TlBa2TaNb2O10 [Cmcm]; DFT (r2SCAN); density: 6.59 g/cm³; ΔE vs. competing phases: 74 meV per atom; E$_{coh}$: 6.35 eV/atom
amorphous La56Si44 oxynitride with 27% N; a learned potential; density: 5.036 g/cm³; number density (ρ$_{N}$): 67.175 atoms/nm³; average cation coordination number: 5.757
Co2Si3Te3 [R-3]; DFT (r2SCAN); density: 6.23 g/cm³; ΔE vs. competing phases: 156 meV per atom; E$_{coh}$: 3.91 eV/atom
AuAsSe [Pca2$_{1}$, orthorhombic]; r2SCAN+D4; density: 8.23 g/cm³; ΔE vs. competing phases: 17 meV per atom
W$_{4}$NiP$_{5}$ [P6$_{3}$/mmc, hexagonal]; DFT (r2SCAN); density: 11.22 g/cm³; ΔE vs. competing phases: 2 meV per atom; E$_{coh}$: 5.80 eV/atom; density of states at the Fermi level: 0.31 per eV per atom
Hf3NbN [Pm-3m]; DFT (r2SCAN); density: 12.14 g/cm³; E$_{coh}$: 6.84 eV/atom; density of states at the Fermi level: 0.512 per eV per atom
moganite (SiO$_{2}$); DFT (r2SCAN); density: 2.64 g/cm³; ΔE vs. competing phases: -427 meV per atom; E$_{coh}$: 6.44 eV/atom; vs experimental value: SiO2 (phase not stated): density = 2.65 g/cm³ (crystalline), cohesive energy = 1864.9 kJ/mol (enthalpy of atomisation at 298 K)
melt-quenched amorphous Al$_{0.5}$Si$_{0.5}$O$_{1.75}$; r2SCAN+rVV10 (remark: a learned potential made the glass); density: 2.562 g/cm³; Young modulus: 86.507 GPa; average cation coordination number: 4.171; mean bond length: 1.713 Å; formation energy E$_{f}$: -3.038 eV/atom
NaGa$_{3}$SnP$_{4}$ [P3m1, trigonal]; r2SCAN+rVV10; density: 4.06 g/cm³; ΔE vs. competing phases: 21 meV per atom; E$_{coh}$: 3.55 eV/atom
melilite-type Na$_{2}$ZnV$_{2}$O$_{7}$; DFT (r2SCAN); density: 3.14 g/cm³
GaS$_{2}$ [R3m, rhombohedral]; rev-vdW-DF2; density: 3.07 g/cm³; ΔE vs. competing phases: 335 meV per atom
ScNbV$_{4}$In$_{2}$ [P4/mmm, tetragonal]; DFT (r2SCAN); density: 6.64 g/cm³; ΔE vs. competing phases: 134 meV per atom; E$_{coh}$: 4.32 eV/atom; density of states at the Fermi level: 1.84 per eV per atom